Computed values

TaBr2F2 (Immm) was studied in r2SCAN+rVV10, where its B/G equals 1.64, its speed of sound (longitudinal) equals 2.52 km s⁻¹, its shear sound velocity equals 1.46 km s⁻¹, its mean acoustic wave velocity equals 1.62 km s⁻¹, its Debye temperature θ_D equals 175 K and its κ_L,min equals 0.40 W/m·K.
ThTaC₂ (Pnma, No. 62) was studied in r2SCAN meta-GGA, where its total magnetic moment per atom equals 0.00 μ_B/atom.
Within r2SCAN with spin–orbit coupling, positive charge carriers (holes) in BaSr₂Bi₂ (P3̄m1, No. 164) (remark: The undoped crystal's own electrons and holes change the coefficient by 10 μV/K or more up to 10¹⁸ per cm³ at 900 K, and the second set's often at heavier doping and lower temperature too. Those values hang on the gap, and on giving electrons and holes the same relaxation time. r2SCAN usually makes a gap too narrow. HSE06 gives these bands a gap of 1.01 eV) is found to have a thermopower S with 1e+18 carriers/cm³ at 600 K of 620 μV K⁻¹, a thermopower S with 1e+19 carriers/cm³ at 600 K of 423 μV K⁻¹, a thermopower S with 1e+20 carriers/cm³ at 600 K of 240 μV K⁻¹ and a thermopower S with 1e+21 carriers/cm³ at 600 K of 107 μV K⁻¹.
AgRh(SO4)2 (C2/m) was studied in r2SCAN meta-GGA, where its second-order elastic constant C44 equals 26.8 GPa, its second-order elastic constant C55 equals 17.3 GPa, its second-order elastic constant C66 equals 36.1 GPa, its second-order elastic constant C15 equals -11.1 GPa, its second-order elastic constant C25 equals -18.2 GPa and its second-order elastic constant C35 equals -17.5 GPa.
Within r2SCAN meta-GGA, Au₅Zn₃ (P4/mmm, No. 123) (at p = 10 GPa) is found to have a lattice parameter along the a axis of 3.158 angstrom, a c of 12.15 angstrom, a volumetric mass density of 16.18 g/cm3, a mean NN distance of 2.643 angstrom, a shortest bond length from Au to its first coordination sphere of 2.629 angstrom and a longest Au–neighbour distance in the first coordination sphere of 3.198 angstrom.
Within r2SCAN+rVV10, cubic ZrN(100) on top of orthorhombic BaTiO₃(100) is found to have a shortest film–substrate distance of 2.08 angstrom and an interfacial dipole shift of -2.09 eV.
Within r2SCAN+rVV10, P-3m1 ZrTe2(0001) on I41/amd BaCu2O2(100) is found to have a shortest film–substrate distance of 2.52 angstrom and an interfacial dipole shift of 1.36 eV.
La₂Zn₅Si (Cmcm, No. 63) was studied in r2SCAN meta-GGA, where its g(E_F) equals 0.48 per eV per atom.